{"formula": "CsMnF4", "sg": "P4/mbm", "xc": "r2SCAN+U", "conventional cell volume (12 atoms) [Å³]": 198.0}